DFT results

Q: What does r²SCAN give for LaIrAsF (space group P4/nmm)?
A: The cell volume is 142.6 Å³ and the number of atoms in the cell is 8.

Q: What does GGA-PBEsol give for ordered Hg₀.₅Zn₀.₅Se (space group No. 156)?
A: The unit cell volume (4 atoms) is 102.3 Å³ and the volume per atom is 25.58 Å³.

Task: estimate the r²SCAN result for MgSn2F6 (space group C2/c).
Answer: unit-cell volume (Z = 4) 728.3 Å³ and volume per atom 20.23 Å³

Task: estimate the r²SCAN+rVV10 result for Zn₂BeO₃ (space group No. 44).
Answer: volume of the unit cell (Z = 2) 118.3 Å³